Crystal; Space group; Functional; Result
Lu₃SbF₁₂; R3, #146; r2SCAN; magnetic moment 0.00 μB per formula unit
K₂MgV₂O₇; P4̄2₁m, #113; r2SCAN+U; net magnetic moment 0.00 μB per formula unit
Ti₆IrSb; Pm3̄, #200; r2SCAN; magnetic moment 0.00 μB/formula unit
ScNbTe₂; P6̄m2, #187; r2SCAN+rVV10; total magnetic moment 0.00 μB/formula unit